Crystal	Symmetry	Functional	ΔE$_{f}$ [eV per atom]
V$_{2}$BrClF$_{4}$	P2/m	r2SCAN+U+rVV10	-2.52
CsNdO2	P63/mmc	r²SCAN	-2.75